DFT results

At the r2SCAN+rVV10 level, Nb5S2 in I4/mmm shows a conventional cell volume of 240.0 Å³ and a number of atoms in the cell of 14.